formula & symmetry & system & theory & result & experimental value \\
\hline
Au(111) on HfO2(101) (tetragonal zirconia structure) & - & - & r²SCAN+rVV10 with HSE06 band edges & electron barrier 2.90 eV & Au on HfO2: Schottky barrier for electrons 3.7 eV (film, internal photoemission) \\
Ge$_4$IrLa$_2$Pd$_3$ & P4mm & - & r²SCAN & nearest neighbours (Ir–Ge) 2.44 Å; nearest neighbours (Pd–Ge) 2.50 Å; nearest neighbours (La–Ge) 3.27 Å & - \\
Ir$_2$RhSn$_2$Y$_3$Zn & Amm2 & tin-119 Mössbauer spectra & r²SCAN & isomer shift against CaSnO3 or SnO2 (Sn) 1.68 mm/s; quadrupole splitting (Sn) 0.24 mm/s; field gradient Vzz (Sn) -2.90 ×10²¹ V/m²; field gradient's asymmetry (Sn) 0.18 & - \\
L21 AuCuZn$_2$ & - & - & r²SCAN & highest mode slope 3.3 cm-1/GPa; highest mode Gruneisen parameter 2.70; least Gruneisen parameter of modes from 50 cm-1 2.5; bulk modulus 135 GPa & - \\